Task: estimate the HSE06 result for interstitial Cu in amorphous Ga2O3 (mean over sites) (remark: this method failed its lab check; a learned potential made the glass; only 3 of 6 sites gave a value).
Answer: defect U_eff, charge state +2 2.34 eV

Task: estimate the HSE06 result for a N-for-O substitution in melt-quenched amorphous Al40O60 (at.%) (mean of the individual site values) (remark: this method failed its lab check; a learned potential made the glass).
Answer: defect U_eff, charge state 0 0.86 eV

Q: What does HSE06 give for a Pb-for-Si substitution in melt-quenched amorphous N57.14Si42.86 (mean of the individual site values) (remark: this method failed its lab check in oxides; a learned potential made the glass; only 3 of 6 sites gave a value)?
A: The defect U_eff, charge state -1 is 0.20 eV.

Q: What does HSE06 give for Ta on Ti's site in amorphous SrTiO3 (mean over sites) (remark: this method failed its lab check; a learned potential made the glass; only 1 of 6 sites gave a value)?
A: The defect U_eff, charge state 0 is -0.09 eV.

Task: estimate the HSE06 result for a P-for-Hf substitution in melt-quenched amorphous Hf33.33O66.67 (at.%) (mean of the individual site values) (remark: this method failed its lab check; a learned potential made the glass).
Answer: defect U_eff, charge state 0 -2.02 eV